DFT results

Compound  Theory  Shortest distance across [Å]  Interface dipole [eV]
P21/m TaSe3(10-1) on F-43m AlSb(110)  r2SCAN+rVV10  2.46  0.882